LDA gives FeSi-type MnSi a net moment of 1.00 μB/formula unit.

r²SCAN gives NaIr4CdSi4 [P4/mmm, tetragonal] a total magnetic moment per formula unit of 0.00 Bohr magnetons.